First-principles data

- GaAlSb2 in R3m, (11-20) surface: r2SCAN meta-GGA (remark: on (11−20), C next to Al, H to Al and Sb) barrier to splitting adsorbed CH4 in r2SCAN 1.54 eV, barrier to splitting gaseous CH4 in r2SCAN 1.46 eV, energy of CH4's fragments side by side in r2SCAN 0.55 eV, transition-state energy for splitting CH4 in r2SCAN 1.46 eV
- Ag1 Cd2 In1 S4(010) surface in Cm, #8: r2SCAN meta-GGA (remark: on (010), C next to In, H to S) barrier to splitting adsorbed CH4 in r2SCAN 1.49 eV, barrier to splitting gaseous CH4 in r2SCAN 1.342 eV, energy of CH4's fragments side by side in r2SCAN 0.53 eV, transition-state energy for splitting CH4 in r2SCAN 1.34 eV